HSE06+D3 gives SnGeO3 (R-3) an energy of formation of -1.6 eV/atom.
DFT-r2SCAN gives SrB$_4$O$_7$ (Fmm2, no. 42) an energy of formation of -2.8 eV/atom. Experimentally, SrB4O7 (orthorhombic, Pmn21) has a formation enthalpy of -3332.6 kJ/mol (298 K).
r2SCAN+rVV10 predicts that Ca$_2$Zn$_2$Br (R-3m, no. 166) has an energy of formation of -0.9 eV/atom.
DFT-PBEsol predicts that LaPd (Cmcm) has an energy of formation of -0.8 eV/atom. In experiments on it, the formation enthalpy is -150 kJ/mol (298 K, high temperature calorimetry).
DFT-r2SCAN predicts that LaRh$_6$Be$_4$ (P-6m2, no. 187) has an energy of formation of -0.4 eV/atom.
DFT-r2SCAN gives Cs$_8$Ta$_7$SbF$_{48}$ (R3, no. 146) an energy of formation of -3.4 eV/atom.
DFT-r2SCAN predicts that Fe$_4$SiP$_3$ (Pm, no. 6) has an energy of formation of -0.4 eV/atom.
DFT-r2SCAN predicts that Mg$_3$(PO$_4$)$_2$ (R3, no. 146) has an energy of formation of -2.8 eV/atom. As measured, Mg3(PO4)2 (P21/c) has a formation enthalpy of -3790 kJ/mol.
r2SCAN+rVV10 predicts that LaThN$_2$Br (C2/m, no. 12) has an energy of formation of -2.1 eV/atom.
DFT-r2SCAN predicts that BaFeCoGe2 (P4/nmm) has an energy of formation of -0.3 eV/atom.
DFT-PBEsol gives PbBe2P2 (P-3m1) an energy of formation of -0.1 eV/atom.
vdW-DF-cx gives SrPb$_2$Cl$_6$ (P31m, no. 157) an energy of formation of -1.8 eV/atom.
r2SCAN+rVV10 gives Li$_3$NbSe$_4$ (Pmn2$_1$, no. 31) an energy of formation of -1.1 eV/atom.
r2SCAN+rVV10 predicts that orthorhombic BaI$_2$ has an energy of formation of -2.1 eV/atom. Experimentally, it has a formation enthalpy of -602 kJ/mol (298 K).
r2SCAN+rVV10 predicts that Sc$_2$CCl$_2$ (R-3m, no. 166) has an energy of formation of -1.9 eV/atom.
r2SCAN+rVV10 gives TiAsSe (C2/m) an energy of formation of -1.0 eV/atom.
DFT-r2SCAN gives KInSn$_2$ (I-42d, no. 122) an energy of formation of -0.3 eV/atom.
DFT-r2SCAN gives CsCoS2 (Cmce) an energy of formation of -0.8 eV/atom.
DFT-r2SCAN gives HfCuSi2 (P4/nmm) an energy of formation of -0.5 eV/atom.
DFT-PBE predicts that Na$_3$Mn$_4$O$_8$ (C2/m, no. 12) has an energy of formation of -1.7 eV/atom.
r2SCAN+rVV10 gives Hf2FeP2 (P-3m1) an energy of formation of -1.1 eV/atom.
MACE-MPA-0 (machine-learned potential) predicts that MgLi$_2$ (Fd-3m, no. 227) has an energy of formation of 0.0 eV/atom.
DFT-r2SCAN gives Tc4Fe2GeSb (R-3m) an energy of formation of 0.0 eV/atom.
DFT-r2SCAN gives GeNb$_3$Se$_6$ (P6$_3$/mcm, no. 193) an energy of formation of -0.9 eV/atom.
DFT-r2SCAN predicts that Cu3Au-type Pt$_3$Zn has an energy of formation of -0.4 eV/atom.
DFT-r2SCAN gives CeNi2Ga7 (Cmcm) an energy of formation of -0.4 eV/atom.
PET-OMAD-S (machine-learned potential) predicts that CsYTe2 (R-3m) has an energy of formation of -1.4 eV/atom.
DFT-r2SCAN gives Ba3In2Ge2 (Immm) an energy of formation of -0.7 eV/atom.
r2SCAN+SOC predicts that WMoNSi (Pmm2, no. 25) has an energy of formation of -0.1 eV/atom.
r2SCAN+D4 predicts that AuSbF$_8$ (P-1, no. 2) has an energy of formation of -1.9 eV/atom.
PBE+D3(BJ) gives a sheet of SnSeS (P1) (1 layer) an energy of formation of -0.4 eV/atom.
r2SCAN+rVV10 predicts that Ca4PNCl2 (R-3m) has an energy of formation of -1.9 eV/atom.